When SnSi2O6 [#15] is calculated with r2SCAN, the maximum phonon frequency is 1210 1/cm, the highest longitudinal-optic mode frequency at the Brillouin zone centre is 1210 1/cm, the average phonon frequency ⟨ω⟩ is 505 1/cm, the ΘD from the first moment of the phonon DOS is 969 K, the maximum phonon gap is 42 1/cm and the zero-point vibrational energy is 94.0 meV per atom.